DFT results

r²SCAN gives MgZrPtGa in F-43m an elastic shear modulus of 32.9 GPa, a Young's modulus of elasticity of 90.9 GPa, a Poisson's coefficient ν of 0.38, a ρ_calc of 8.98 g/cm3, a modulus of hydrostatic compression of 126 GPa and a universal anisotropy factor A_U of 3.1. r²SCAN predicts that an Ag dopant on a Rh site in RhAl5 in I4/mcm (25% Ag) has a density of electronic states g(E) within roughly 0.4 eV on either side of the Fermi level of 0.273 states/eV per atom.